Al5Cu2Ce (space group Immm) by r2SCAN meta-GGA -> worst-axis resistivity scaling figure of merit ρ_0 × λ 24.2 ×10⁻¹⁶ Ω m², spin polarization of the current -22 %
Fe2TiIn (space group P4/mmm) by r2SCAN meta-GGA -> orbital-resolved DOS at E_F for Fe 3d (eV⁻¹ per Fe atom) 0.99, orbital-resolved DOS at E_F for Ti 3d (eV⁻¹ per Ti atom) 0.67, orbital-resolved DOS at E_F for In 5s (eV⁻¹ per In atom) 0.063, orbital-resolved DOS at E_F for In 5p (eV⁻¹ per In atom) 0.24
C24H32CdN4O14S2 (space group P-1) by r²SCAN+rVV10 -> energy above the convex hull 166 meV per atom, cohesive energy of the solid 4.72 eV/atom, density ρ 1.76 g/cc
PtLa6O12 (space group R-3) by r2SCAN meta-GGA -> La-site V_zz -20.8 ×10²¹ V/m², electric field gradient asymmetry η at the lanthanum nucleus 0.36, absolute value of eQV_zz/h at the lanthanum nucleus 104 MHz, highest NQR transition frequency for La 21.9 MHz
NbCrP (space group P31m) by v2-sregTM -> electronic DOS in a window of about ±0.4 eV centered on the Fermi energy 0.763 states/eV per atom, largest local magnetic moment (spin contribution) 0.002 Bohr magnetons
MnCsH3 (space group P63/mmc) by r2SCAN meta-GGA -> mean Bader charge on cesium atoms 0.78 e, mean Bader charge on manganese atoms 1.07 e, mean Bader charge on hydrogen atoms -0.62 e
terbium trialuminide (TbAl3) (space group R-3m) by r2SCAN meta-GGA -> density ρ 5.13 g/cc, formation energy ΔE_cp relative to the most competing phases 8 meV per atom, D(E_F) 0.31 per eV per atom [measured: TbAl3 (hexagonal): density 5.124 g/cm³ (X-ray density)]
Os3Ba5O15Cl (space group P63cm) by r2SCAN meta-GGA -> minimum Os–O interatomic distance 1.72 angstrom, minimum Ba–O interatomic distance 2.72 angstrom, minimum Ba–Cl interatomic distance 3.37 angstrom
NpY6O12 (space group R-3) by r2SCAN meta-GGA -> energy above the convex hull 0.0 meV per atom, cohesive energy of the solid 7.11 eV/atom, density ρ 6.00 g/cc, ΔE_f with SOC -3.800 eV/atom
Co2Fe2MgHo (space group Imm2) by r²SCAN+rVV10 -> density ρ 7.94 g/cc, formation energy ΔE_cp relative to the most competing phases 119 meV per atom, D(E_F) 0.63 per eV per atom
cubic BaZrO3(100) grown on tetragonal Ba2ZnN2(001) by r²SCAN+rVV10 with HSE06 band edges -> E_v(BaZrO3) - E_v(Ba2ZnN2) -1.86 eV, E_c(BaZrO3) - E_c(Ba2ZnN2) 1.64 eV
PdRh2YB (space group P4/mmm) by r2SCAN meta-GGA -> orbital-resolved DOS at E_F for Y 4d (eV⁻¹ per Y atom) 0.014, orbital-resolved DOS at E_F for Rh 4d (eV⁻¹ per Rh atom) 0.044, orbital-resolved DOS at E_F for Pd 4d (eV⁻¹ per Pd atom) 0.024, orbital-resolved DOS at E_F for B 2p (eV⁻¹ per B atom) 0.054
ZnCaP (space group C2/m) by r2SCAN meta-GGA -> density of states effective mass for electrons 2.8 m_e, CB effective density of states at 300 K 1.2e+20 cm⁻³, energy separation to the next conduction band 0.34 eV, hole effective mass 0.76 m_e, effective hole mass for density of states calculations 1.4 m_e, effective DOS N_v (T = 300 K) 3.9e+19 cm⁻³
C11H9F3N2O3 (space group P-1) by r²SCAN+rVV10 -> electron band mass 9.70 m_e
stannite SnCdAg2Se4 by r²SCAN+rVV10 -> energy above the convex hull 14 meV per atom, cohesive energy of the solid 3.12 eV/atom, density ρ 5.75 g/cc, ΔE_f with SOC -0.378 eV/atom [measured: SnCdAg2Se4 (orthorhombic, Cmc21): density 5.821 g/cm³ (calculated from X-ray cell), formation enthalpy -300.8 kJ/mol (298 K, EMF)]
BaCaF4 (space group I41/amd) by r2SCAN meta-GGA -> electron band mass 0.55 m_e
PbNaB5O9 (space group P21/c), V_{Na}, in the growth limit that most favours this defect by r²SCAN with HSE06 band edges (remark: further charges may be stable) -> defect formation energy E^f for a mid-gap Fermi level 0.23 eV
In5IrCa3 (space group P-62m) by r2SCAN meta-GGA -> total magnetic moment per atom 0.0 μ_B/atom
NiRhHg3Mg (space group C2/m), under 12 GPa by GGA-PBEsol -> min. optical phonon freq. at Γ (imag. as negative) -30.09 cm^-1
Al8Fe4Eu (space group I4/mmm) by r2SCAN meta-GGA -> Eu-site V_zz 10.6 ×10²¹ V/m², electric field gradient asymmetry η at the europium nucleus 0.00, absolute value of eQV_zz/h at the europium nucleus 232 MHz, highest NQR transition frequency for Eu 69.7 MHz, Fe-site V_zz -2.65 ×10²¹ V/m², electric field gradient asymmetry η at the iron nucleus 0.45
Al5Fe (space group I4/mcm) by r2SCAN meta-GGA -> bulk modulus 96 GPa
AlGaSb2 (space group P-4m2), V_{Sb} by r²SCAN+rVV10 with HSE06 band edges -> (+1/0) thermodynamic transition level above the valence band edge 0.45 eV, (+1/0) thermodynamic transition level below the conduction band edge 0.65 eV, (0/-1) thermodynamic transition level above the valence band edge 0.60 eV, (0/-1) thermodynamic transition level below the conduction band edge 0.50 eV, (-1/-2) thermodynamic transition level above the valence band edge 0.65 eV, (-1/-2) thermodynamic transition level below the conduction band edge 0.45 eV
KTbO2 (space group R-3m) by r2SCAN meta-GGA -> cell volume per atom 16 Å³ per atom
In2Cd3HgAs2S4 (space group P1) by HSE06 hybrid DFT -> theoretical band gap with SOC 1.21 eV, formation energy ΔE_cp relative to the most competing phases 38 meV per atom
Ba2Ta2O7 (space group C2/m) by r2SCAN meta-GGA -> elastic stiffness C44 26.3 GPa, elastic stiffness C55 30.1 GPa, elastic stiffness C66 19.0 GPa, elastic stiffness C15 -11.4 GPa, elastic stiffness C25 18.4 GPa, elastic stiffness C35 4.6 GPa
AcSiS3 (space group P21/c) by r²SCAN+rVV10 -> density of states effective mass for electrons 5.4 m_e, CB effective density of states at 300 K 3.2e+20 cm⁻³, energy separation to the next conduction band 0.00 eV, hole effective mass 1.6 m_e, effective hole mass for density of states calculations 1.5 m_e, effective DOS N_v (T = 300 K) 4.8e+19 cm⁻³
In4Ag15Sb (space group P4/mmm) by r2SCAN meta-GGA -> Ag 4d PDOS per atom integrated over occupied states 9.8, barycentre of the filled part of the Ag 4d band referenced to the Fermi energy -5.06 eV, In 5s PDOS per atom integrated over occupied states 1.4, barycentre of the filled part of the In 5s band referenced to the Fermi energy -5.96 eV, In 5p PDOS per atom integrated over occupied states 2.5, barycentre of the filled part of the In 5p band referenced to the Fermi energy -3.36 eV
AlV2O4 (space group I41md) by HSE06 hybrid DFT -> theoretical band-gap energy 1.3 eV
InNi2Pr2 (space group P4/mbm) by r2SCAN meta-GGA -> CIELAB lightness 81, redness (a*) -2, CIE b* 3, chroma C* 3
Si0.28C0.57O0.1H0.05 glass (density 2.458 g/cm³) by r²SCAN+rVV10 (remark: a learned potential made the glass; this method failed its lab check; its conductivities tend to be low) -> AF thermal conductivity at 600 K 1.23 W m-1 K-1
In2Mg2La (space group I4/mmm) by r2SCAN meta-GGA -> La 5d PDOS per atom integrated over occupied states 2.1, barycentre of the filled part of the La 5d band referenced to the Fermi energy -1.68 eV, La 4f PDOS per atom integrated over occupied states 0.1, barycentre of the filled part of the La 4f band referenced to the Fermi energy -1.13 eV, In 5s PDOS per atom integrated over occupied states 1.3, barycentre of the filled part of the In 5s band referenced to the Fermi energy -5.87 eV
IrRh3La2Ge4 (space group P-4m2) by r2SCAN meta-GGA -> shear modulus 51.9 GPa, Young modulus 139 GPa, Poisson's ratio σ 0.34, density ρ 9.54 g/cc, inverse volume compressibility 145 GPa, Ranganathan–Ostoja-Starzewski anisotropy index 0.11